DFT results

r²SCAN run on Dy2CuB8O16 (space group P2_1/c, No. 14), temp. 300 K finished: third-order force as a percentage of the second-order force for classical thermal displacements = 12, percentage contribution of four-phonon processes to the scattering of heat-carrying phonons = 14, wave-like tunneling share of κ_L in percent = 15
r²SCAN run on AgInS2 (space group R-3m), at 300 K finished: third-order force as a percentage of the second-order force for classical thermal displacements = 20, percentage contribution of four-phonon processes to the scattering of heat-carrying phonons = 21, wave-like tunneling share of κ_L in percent = 2
r²SCAN run on ZnPd2PtO6 (space group Cmmm), at 300 K finished: third-order force as a percentage of the second-order force for classical thermal displacements = 13, percentage contribution of four-phonon processes to the scattering of heat-carrying phonons = 10, wave-like tunneling share of κ_L in percent = 2
r²SCAN run on beta-ZnP2 (space group P2_1/c, No. 14), temp. 300 K finished: third-order force as a percentage of the second-order force for classical thermal displacements = 15, percentage contribution of four-phonon processes to the scattering of heat-carrying phonons = 6, wave-like tunneling share of κ_L in percent = 1
r²SCAN run on β′-MoO3, temp. 300 K finished: third-order force as a percentage of the second-order force for classical thermal displacements = 13, percentage contribution of four-phonon processes to the scattering of heat-carrying phonons = 11, wave-like tunneling share of κ_L in percent = 17
r²SCAN+rVV10 run on SrCaSeS (space group R3m), at 600 K finished: third-order force as a percentage of the second-order force for classical thermal displacements = 25, percentage contribution of four-phonon processes to the scattering of heat-carrying phonons = 14, wave-like tunneling share of κ_L in percent = 3
r²SCAN+rVV10 run on Al2TeSe2 (space group I41md), at 300 K finished: third-order force as a percentage of the second-order force for classical thermal displacements = 18, percentage contribution of four-phonon processes to the scattering of heat-carrying phonons = 10, wave-like tunneling share of κ_L in percent = 2
r²SCAN+rVV10 run on Th3Bi4 (space group I-43d, No. 220), temp. 600 K finished: third-order force as a percentage of the second-order force for classical thermal displacements = 22, percentage contribution of four-phonon processes to the scattering of heat-carrying phonons = 10, wave-like tunneling share of κ_L in percent = 18
r²SCAN run on SrGa2S4 (space group Fddd, No. 70), temp. 600 K finished: third-order force as a percentage of the second-order force for classical thermal displacements = 24, percentage contribution of four-phonon processes to the scattering of heat-carrying phonons = 9, wave-like tunneling share of κ_L in percent = 21
r²SCAN run on MgRh2SnO6 (space group R3), at 300 K finished: third-order force as a percentage of the second-order force for classical thermal displacements = 14, percentage contribution of four-phonon processes to the scattering of heat-carrying phonons = 2, wave-like tunneling share of κ_L in percent = 0.00
r²SCAN run on SrPdTeO6 (space group P312, No. 149), temp. 300 K finished: third-order force as a percentage of the second-order force for classical thermal displacements = 14, percentage contribution of four-phonon processes to the scattering of heat-carrying phonons = 5, wave-like tunneling share of κ_L in percent = 1
r²SCAN run on La13Gd3O24 (space group C2, No. 5), temp. 600 K finished: third-order force as a percentage of the second-order force for classical thermal displacements = 22, percentage contribution of four-phonon processes to the scattering of heat-carrying phonons = 5, wave-like tunneling share of κ_L in percent = 22